Task: estimate the DFT-HSE06 result for Ti$_3$SnO$_8$ (0 0 1) [P2, monoclinic] (terminated by O over O and 2 Ti, from the bulk band edges).
Answer: surface electron affinity χ 4.09 eV

Q: What does r²SCAN+U give for the (112) surface of MnCrO4 [Cmcm] (ending in O over O, O and CrO, from the bulk band edges)?
A: The surface electron affinity χ is 5.80 eV.

Task: estimate the DFT-r2SCAN result for TiSnO$_4$ (0 1 0) [Cm, monoclinic] (terminated by O over TiSnO$_2$, from the bulk band edges).
Answer: surface electron affinity χ 5.46 eV

Task: estimate the DFT-r2SCAN result for the (100) surface of Tb3InS6 [Pnnm] (ending in S over half a plane of Tb, TbS and 2 S, from the bulk band edges) (remark: 4f levels left out).
Answer: surface electron affinity χ 4.54 eV

Q: What does DFT-HSE06 give for BaMn$_3$(PO$_4$)$_3$ (0 1 1) [Imma, orthorhombic] (terminated by a half layer of MnO$_4$ over 2 Mn, from the bulk band edges)?
A: The surface electron affinity χ is 5.17 eV.

Q: What does r²SCAN+rVV10 give for BaAgAsS$_3$ (1 1 0) [C2/m, monoclinic] (terminated by BaAgS over S, from the bulk band edges)?
A: The surface electron affinity χ is 3.71 eV.

Q: What does HSE12 give for $\mathrm{P_{S}}$ in a sheet of ordered InTe$_{0.5}$S$_{0.5}$ (1 in 9) (remark: doubtful)?
A: The electron affinity χ is 5.17 eV.

Task: estimate the r²SCAN+rVV10 result for the (011) surface of Sc(NH3)Br3 [P-1] (ending in 2 H over Br, from the bulk band edges).
Answer: surface electron affinity χ 3.41 eV

Task: estimate the DFT-r2SCAN result for GaRuSbO$_6$ (1 0 0) [P4$_2$nm, tetragonal] (terminated by O (out of 3 O) over 2 O (out of 3 O) and GaRuSb, from the bulk band edges).
Answer: surface electron affinity χ 5.23 eV

Task: estimate the r²SCAN+U result for SrMg$_2$NiF$_8$ (1 1 0) [Cmmm, orthorhombic] (terminated by a half layer of Mg over F, from the bulk band edges).
Answer: surface electron affinity χ 2.44 eV

Q: What does r²SCAN+rVV10 give for the (0001) surface of CaBi2O4 [R-3m] (ending in Bi over O, from the bulk band edges)?
A: The surface electron affinity χ is 2.15 eV.

Q: What does r²SCAN+SOC give for Sr$_2$ZnPBi (0 1 0) [P2$_1$/m, monoclinic] (8.9 Å film)?
A: The surface electron affinity χ is 3.00 eV.

Q: What does DFT-r2SCAN give for a (1 0 1) slab of PbGaO(BO$_3$) [Pnma, orthorhombic] (terminated by O over B, Pb, 2 O, Pb and O, from the bulk band edges)?
A: The surface electron affinity χ is 3.29 eV.

Task: estimate the DFT-r2SCAN result for Ca$_2$Nb$_2$O$_7$ (1 1 0) [Cmc2$_1$, orthorhombic] (terminated by O over Nb and O, from the bulk band edges).
Answer: surface electron affinity χ 3.20 eV

Task: estimate the r²SCAN+rVV10 result for the (112) surface of δ-GeS2 [I41/acd] (ending in 0.5 S (out of 5 S) over Ge, 4.5 S (out of 5 S) and 3 S, from the bulk band edges).
Answer: surface electron affinity χ 4.47 eV

Q: What does r²SCAN+rVV10 give for InSb$_2$S$_4$F (0 0 1) [C2/m, monoclinic] (terminated by SbS over S, from the bulk band edges)?
A: The surface electron affinity χ is 3.90 eV.

Task: estimate the HISS result for the (100) surface of Cs2NiBr5 [I4mm] (11.3 Å film).
Answer: surface electron affinity χ 6.11 eV

Task: estimate the DFT-r2SCAN result for the (010) surface of Na2Li2NpO5 [Cm] (9.0 Å film).
Answer: surface electron affinity χ 2.37 eV

Q: What does HSE12 give for ordered InP$_{0.75}$As$_{0.25}$ (11$\bar{2}$0) [R3m, rhombohedral] (6.3 Å film)?
A: The surface electron affinity χ is 4.28 eV.

Q: What does DFT-PBEsol give for Ag$_2$ZrCl$_6$ (0001) [R$\bar{3}$, rhombohedral] (17.5 Å film)?
A: The surface electron affinity χ is 4.47 eV.

Q: What does DFT-r2SCAN give for the (0001) surface of K2PbCr2O8 [R-3m] (ending in K over 3 O, from the bulk band edges)?
A: The surface electron affinity χ is 2.24 eV.

Task: estimate the DFT-HSE06 result for FeSi-type RuSi (1 1 1) [P2$_1$3, cubic] (terminated by a half layer of Ru over Si, from the bulk band edges).
Answer: surface electron affinity χ 4.27 eV

Q: What does DFT-r2SCAN give for a (0 1 1) slab of BaMoO$_3$(SeO$_3$) [P2$_1$/c, monoclinic] (terminated by O over a half layer of O and O, from the bulk band edges)?
A: The surface electron affinity χ is 3.58 eV.

Task: estimate the DFT-HSE06 result for the (110) surface of BaLa2PdO5 [P4/mbm] (ending in half a plane of Ba2O2 over La, from the bulk band edges).
Answer: surface electron affinity χ 0.00 eV